Simulation summary

| Formula | Space group | Method | r2SCAN gap with SOC [eV] |
|---|---|---|---|
| Ba<sub>4</sub>AsH<sub>5</sub> | C2/m | r2SCAN + spin-orbit coupling | 1.47 |